When RhCu2Al3 (#123) is calculated with MACE-MPA-0 (machine-learned potential), the volume is 13.2 Å^3/atom. We ran r2SCAN on Hf4CuSi (P4/mcc) and found that its ⟨ε2^inter⟩ (800–2500 nm) is 41. We ran N12 on GaAl3P2As2 (#160) (on the lattice of GaAl3P2Sb2) and found that its lowest optical phonon frequency at Γ (imaginary shown as negative) is 66.59 cm⁻¹. We ran SevenNet-l3i5 (machine-learned potential) on Ga2Al3P3Sb2 (#160) (remark: without LO-TO splitting) and found that its top zone-centre optical mode is 392 cm⁻¹. We ran r2SCAN on LaYCu4 (C2/m) and found that its density ρ is 6.96 g/cc, its energy above the lowest-energy combination of other phases is 8 meV/atom, its cohesive energy Ec is 4.15 eV atom⁻¹ and its Fermi-level density of states is 0.57 per eV per atom. When MgRhSi (#189) (on the lattice of MgRhGa) is calculated with HSE06, the density of states within about 0.2 eV of the Fermi energy is 0.321 states/eV per atom. When Hg2Zn2TeS3 (#5) is calculated with r2SCAN+rVV10, the compression modulus is 63 GPa. We ran r2SCAN on Sr2Au4Ga3Ge (#115) and found that its reflectivity for light of wavelength 450 nm is 64 %, its reflectivity for light of wavelength 550 nm is 68 %, its reflectivity for light of wavelength 633 nm is 68 % and its reflectivity for light of wavelength 650 nm is 68 %. We ran PBEsol+DMFT on HfCuIr2Co2Al2 (#115) (-3% biaxial strain in the (001) plane) and found that its largest lasting magnetic moment of any d shell in the paramagnetic regime is 0.291 μ_B, its largest instantaneous d-shell moment m_inst is 1.415 μ_B and its quasiparticle mass enhancement is 1.524. When Zr2AgAuCd4 (#38) is calculated with SOGGA, the volume is 19.4 Å^3/atom. When a sheet of 2H-TaS2 (P63/mmc) (4 layers) is calculated with LDA (remark: doubtful: the average over energy may be far from the value at the Fermi level itself, and can even change the other way), the density of states within about 0.2 eV of the Fermi energy is 0.789 states/eV per atom. When Ba6Se3SCl2 (C2/m) is calculated with r2SCAN+rVV10, the ⟨ε2^inter⟩ (800–2500 nm) is 0.27. We ran r2SCAN shifted to the HSE06 gap on BaSrCaMgSi2O8 (#156) and found that its RI at 589 nm (polarization ⊥ c) is 1.75 and its refractive index along the c axis at 589 nm is 1.79. We ran r2SCAN on V2CoPt3 (#65) and found that its volume is 14.0 Å^3/atom. We ran r2SCAN+U on Ca5Mn8O13 (#160) and found that its compression modulus is 142 GPa. In experiments on TlErTe2 (R-3m), the density is 7.58 g/cm³ (α-NaFeO2 type, X-ray density). We ran r2SCAN+rVV10 on TlErTe2 (#166) (remark: 4f levels left out) and found that its hull distance is 0.0 meV/atom, its density ρ is 7.78 g/cc and its spin-orbit-corrected formation energy per atom is -1.179 eV atom⁻¹. When BaRu2Si2 (#70) is calculated with r2SCAN, the dNN(Ru–Si) is 2.34 angstrom and the dNN(Ba–Si) is 3.39 angstrom. When CuS2 (Pnnm) is calculated with r2SCAN, the vibrational Helmholtz energy A_vib at 50 K is 38 meV/atom, the vibrational Helmholtz energy A_vib at 100 K is 35 meV/atom, the vibrational Helmholtz energy A_vib at 200 K is 18 meV/atom, the vibrational Helmholtz energy A_vib at 298 K is -8 meV/atom, the vibrational Helmholtz energy A_vib at 600 K is -131 meV/atom and the vibrational Helmholtz energy A_vib at 1000 K is -353 meV/atom. When InGa2B2As5 (R3m) is calculated with r2SCAN, the E_form is -0.03 eV atom⁻¹. We ran r2SCAN on BaMg2Ag3 (#63) and found that its volume is 25.1 Å^3/atom. When Zr6RuBr15 (#229) is calculated with r2SCAN+rVV10, the average QTAIM atomic volume of Zr is 13.8 Å³, the average QTAIM atomic volume of Ru is 26.7 Å³ and the average QTAIM atomic volume of Br is 34.1 Å³. We ran r2SCAN on PbLuF5 (C2/c) and found that its electric field gradient (EFG) Vzz at lead nuclei is 7.37 ×10²¹ V/m², its asymmetry parameter of the electric field gradient at Pb is 0.43, its electric field gradient (EFG) Vzz at lutetium nuclei is 10.1 ×10²¹ V/m², its asymmetry parameter of the electric field gradient at Lu is 0.54, its unsigned quadrupole coupling constant (QCC) of Lu is 856 MHz and its highest-frequency Lu NQR line is 178 MHz. When HfNi2Si2 (I4/mmm) (+1% uniaxial strain along [001]) is calculated with PBEsol, the phonon contribution to the basal-plane electrical resistivity at room temperature is 15.31 μΩ cm, the ρc (phonon-limited, 300 K) is 8.379 μΩ cm, the λe-ph is 0.281 and the electron mean free path at room temperature is 8.874 nm. We ran r2SCAN on Ca3MgAl (#63) and found that its λ_dip (reflectance) is 470 nm and its reflectivity at the dip wavelength is 46 %. When Cs2NaAlBr6 (#164) is calculated with r2SCAN+rVV10, the hull distance is 26 meV/atom, the cohesive energy Ec is 3.26 eV atom⁻¹ and the density ρ is 4.06 g/cc. We ran r2SCAN on BaCaRu2Ge2 (#99) and found that its CIELAB lightness is 71, its CIELAB red-green coordinate a* is 0.00, its color parameter b* is 6 and its metric chroma C*ab is 6. When a C_Ta center in B-Ta2O5 (in the growth that favours it most) is calculated with r2SCAN with HSE06 band edges, the formation energy at the VBM for charge state 0 is 3.34 eV and the formation energy at the VBM for charge state -1 is 4.45 eV. When Ca2LaAu3 (#123) is calculated with r2SCAN, the reflectivity for light of wavelength 450 nm is 27 %, the reflectivity for light of wavelength 550 nm is 59 %, the reflectivity for light of wavelength 633 nm is 70 % and the reflectivity for light of wavelength 650 nm is 70 %. When TiZn4 (#74) is calculated with r2SCAN, the imaginary dielectric function ε2 (interband only) at 0.5 eV is 48, the imaginary dielectric function ε2 (interband only) at 0.75 eV is 40, the imaginary dielectric function ε2 (interband only) at 1 eV is 31, the imaginary dielectric function ε2 (interband only) at 1.25 eV is 26, the imaginary dielectric function ε2 (interband only) at 1.5 eV is 24 and the imaginary dielectric function ε2 (interband only) at 2 eV is 17. We ran r2SCAN on CmIn (#123) and found that its spin-orbit-corrected formation energy per atom is -0.519 eV atom⁻¹ and its Fermi-level density of states g(EF) in the presence of SOC is 0.65 per eV per atom. We ran r2SCAN on monoclinic KClO3 (#11) and found that its avg. Bader charge (K) is 0.90 e, its avg. Bader charge (Cl) is 2.17 e and its avg. Bader charge (O) is -1.02 e. When a Eu_Y center in alpha-YSF (#129) (in the growth that favours it most) is calculated with r2SCAN with HSE06 band edges, the formation energy at the VBM for charge state 0 is 0.36 eV, the formation energy at the VBM for charge state -1 is 1.89 eV and the formation energy at the VBM for charge state -2 is 5.12 eV.